When L12 YbIn3 is calculated with r2SCAN, the volume of the conventional unit cell (4 atoms) is 97.68 Å³.
When CaAu3Ge (I4mm) is calculated with r2SCAN, the volume of the conventional unit cell (10 atoms) is 211.6 Å³.
When CaRu6SiP3 (P-6m2, #187) is calculated with r2SCAN, the volume of the conventional unit cell (11 atoms) is 154.6 Å³.
When Li3VO4 (I-42m, #121) is calculated with PBEsol, the volume of the conventional unit cell (16 atoms) is 168.3 Å³.
We ran r2SCAN on TaMnBe (Amm2, #38) and found that its volume of the conventional unit cell (Z = 8) is 305.3 Å³.
When tetragonal WSi2 (I4/mmm) is calculated with LDA, the volume of the conventional unit cell (6 atoms) is 79.42 Å³.
We ran r2SCAN on ScTaN2 (P63/mmc, #194) and found that its volume of the conventional unit cell is 85.76 Å³ and its number of formula units Z is 2.
We ran r2SCAN on Li4CuZnO4 (Pmm2, #25) and found that its volume of the conventional unit cell is 192.8 Å³ and its number of atoms in the cell is 20.